Simulation summary

r²SCAN+rVV10 run on Bi1 F1 Rb2 S2 in #164 finished: calculated energy gap = 1.83 eV